Within r2SCAN, Mg₂AsN₃ (Cmc2₁, orthorhombic) is found to have a refractive index for polarisation parallel to the a-axis of 2.077, an index of refraction for b-polarized light of 2.075 and a refractive index for light polarized along the c axis of 2.144.